DFT results

When Ag1 Ca2 [P-62m, #189] is calculated with HSE06 (remark: doubtful: it includes the strain energy of another functional's geometry), the energy difference ΔE with respect to the I4/mcm phase is 0.7 meV atom⁻¹.